DFT results

At the PET-OMat-S (machine-learned potential) level, tetragonal CaGa$_2$Si$_2$ (No. 99) shows a conventional cell volume of 121.2 Å³ and a number of atoms in the cell of 5.